Calculated properties

Formula & Symmetry & Functional & Result \\
\hline
C₁₆H₁₄N₂O₄Zn & P1̄ & r²SCAN+rVV10 & m*_h (∥ [11̄1]) 3.4 m₀; m_h* at 15° from [101̄] 26 m₀ \\
Tl₆SeS₂ & P31m & r²SCAN+rVV10 & ab-plane hole mass 1.4 m₀; c-axis hole mass m_h,c 0.41 m₀ \\
C₃₄H₄₄ & P1̄ & r²SCAN+rVV10 & effective mass of holes at 2° to the a-axis 8.4 m₀; hole effective mass m_h* at 7° from [010] 28 m₀ \\
Ca₂ZnBiSb & Cmc2₁ & r²SCAN+rVV10 & c-axis hole mass m_h,c 0.12 m₀; effective hole mass parallel to b 0.50 m₀; effective mass of holes in the a direction 0.73 m₀ \\
C₁₀H₁₆ClNO₄ & P2₁/m & r²SCAN+rVV10 & effective mass of holes in the a direction 0.96 m₀ \\
LiPN₂ & P4₃2₁2 & DFT-r2SCAN & ab-plane hole mass 1.1 m₀; c-axis hole mass m_h,c 1.2 m₀ \\
K₂CuMgBr₅ & Cmc2₁ & r²SCAN+rVV10 & effective mass of holes in the a direction 1.3 m₀; c-axis hole mass m_h,c 5.8 m₀ \\
orthorhombic NaTaO₃ & Pnma & DFT-r2SCAN & effective hole mass parallel to b 3.7 m₀; effective mass of holes in the a direction 5.1 m₀; c-axis hole mass m_h,c 5.5 m₀ \\
NaGa2I3 & I4/mmm & r²SCAN+rVV10 & ab-plane hole mass 0.25 m₀; c-axis hole mass m_h,c 2.7 m₀ \\
Pb₄O₂SBr₂ & C2/m & r²SCAN+rVV10 & effective hole mass parallel to b 0.69 m₀; hole effective mass at 3° from the c axis 1.3 m₀; hole effective mass at 3° from the a* axis 5.1 m₀ \\
RbTl₂PaSe₄ & P2/m & r²SCAN+rVV10 & effective mass of holes at 8° to the a-axis 0.40 m₀; effective hole mass parallel to b 0.80 m₀; hole effective mass at 8° from the normal to the ab plane 2.9 m₀ \\
Cs₂NdTbTe₄ & P3̄m1 & r²SCAN+rVV10 & ab-plane hole mass 0.46 m₀ \\